Computed values

| formula | space group | case | theory | result | lab value |
|---|---|---|---|---|---|
| Li4FeP6O18 | P1 | - | r2SCAN+U | nearest-neighbour bond length d(P–O) 1.47 angstrom; nearest-neighbour bond length d(Li–O) 1.92 angstrom; nearest-neighbour bond length d(Fe–O) 2.00 angstrom | - |
| LaPt2Si3 | I4/mmm | - | r2SCAN | density of states at the Fermi level 0.58 per eV per atom | - |
| ordered In0.5Al0.5N | R-3m | +3.6% (0001) biaxial strain | HSE06 | calculated E_g 2.4 eV | In0.5Al0.5N (alloy, wurtzite, P63mc): optical gap 2.56 eV (film, sputtered on sapphire, degenerate n-type 10^20-10^21 cm-3, Burstein-Moss shifted) |
| CaZn4Si3 | P4/mmm | - | r2SCAN | V_zz at the Ca nucleus 0.81 ×10²¹ V/m²; Ca quadrupolar asymmetry parameter η_Q 0.00; Ca NQCC (absolute value) 0.804 MHz; highest zero-field quadrupole resonance frequency of the Ca nuclei 0.172 MHz; V_zz at the Zn nucleus -1.31 ×10²¹ V/m²; Zn quadrupolar asymmetry parameter η_Q 0.88 | - |